H6 In1 N1 O6 P2 (#186) was studied in r2SCAN+rVV10, where its electron density-of-states effective mass equals 0.75 m0, its N_C (300 K) equals 1.6e+19 cm^-3, its CB1–CB2 separation equals 0.03 eV, its effective hole mass equals 2.4 m0, its hole DOS mass m_dh equals 4.3 m0 and its effective density of states for holes at room temperature equals 2.3e+20 cm^-3.
Within r2SCAN meta-GGA, Ba1 C1 O3 (#15) is found to have an electron density-of-states effective mass of 1.2 m0, a N_C (300 K) of 3.1e+19 cm^-3, a CB1–CB2 separation of 0.59 eV, an effective hole mass of 3.8 m0, a hole DOS mass m_dh of 4.7 m0 and an effective density of states for holes at room temperature of 2.6e+20 cm^-3.
Nd1 P1 (#225) was studied in r2SCAN meta-GGA, where its mean atoms-in-molecules (AIM) charge on Nd equals 1.73 e and its mean atoms-in-molecules (AIM) charge on P equals -1.73 e.
Within a dielectric-dependent hybrid with spin–orbit coupling, the LaₓY₁₋ₓScO₃ (x = 0.5)/SrSnO₃ heterojunction, (001) orientation, at the in-plane lattice constant of Sr₀.₅Pb₀.₅HfO₃ is found to have a valence band offset ΔE_v (positive if lower in the second layer) of 0.705 eV, a calculated energy gap of the first layer of 6.06 eV and a calculated energy gap of the second layer of 4.06 eV.
Within DFT (PBEsol), Ca2 Ni1 Pd1 (#225) is found to have a mean atomic volume of 20.0 Å3/atom.
H hopping between interstitial positions in bixbyite In₂O₃ (singly positive) was studied in HSE06 hybrid DFT (remark: this method missed its lab check), where its migration energy E_m for 3D transport equals 0.82 eV.
ordered BiTeBr₀.₅Cl₀.₅ (#156) was studied in r2SCAN+rVV10, where its V_zz at the Br nucleus equals 4.34 ×10²¹ V/m², its electric field gradient asymmetry η at the bromine nucleus equals 0.00, its absolute value of the nuclear quadrupole coupling constant of bromine equals 32.4 MHz, its highest Br NQR frequency equals 16.2 MHz, its V_zz at the Cl nucleus equals -0.088 ×10²¹ V/m² and its electric field gradient asymmetry η at the chlorine nucleus equals 0.00.
the As2 Dy1 K3 S8(010) surface (#15) (top layer K (out of KS₂), then a half-occupied layer of K, 2 S (out of KS₂) and 2 As, from the bulk band edges) was studied in r2SCAN+rVV10 (remark: 4f levels left out), where its VBM depth below vacuum equals 4.66 eV.
SmTaO4 (P2/c) (at 300 K) was studied in r2SCAN meta-GGA, where its κ_L along a equals 8.1 W m-1 K-1, its lattice thermal conductivity along [010] equals 5.8 W m-1 K-1 and its κ_ph ∥ c equals 8.2 W m-1 K-1.
beta-NaFeO2-type MgSiN₂ was studied in a fit to the RPA's screening (on r2SCAN's bands), where its range-separation parameter of the model dielectric function equals 1.40 Å⁻¹.
AuGaBrCl3 (P1) was studied in r2SCAN+rVV10, where its splitting of the top two valence bands equals 0.68 eV.
Within r2SCAN+rVV10, amorphous titanium zirconium niobium silicon oxide (Ti₀.₃₈Zr₀.₃Nb₀.₁₉Si₀.₁₃O₂.₀₉₅) (remark: a learned potential made the glass) is found to have an electronic dielectric constant ε_el of 4.65 and an ε_s of 21.5.